First-principles data

crystal  symmetry  measured  theory  λ$_{e}$-ph  percentage of the electron-phonon coupling constant λ from the three lowest branches [%]  superconducting transition temperature [K]  anisotropic T$_{c}$ [K]  McMillan T$_{c}$ [K]  superconducting transition temperature from the Allen–Dynes formula [K]
Nb$_{3}$P  P4$_{2}$/n  superconducting temperature = 1.8 K (Ti3P type (tP32))  DFT (PBEsol)  0.52  8  1.8  1.9  2.0  2.1